{"formula": "Ag₃NiF₇", "sg": "C2/m, #12", "xc": "r2SCAN+U", "unit cell volume (22 atoms) [Å³]": 294.8}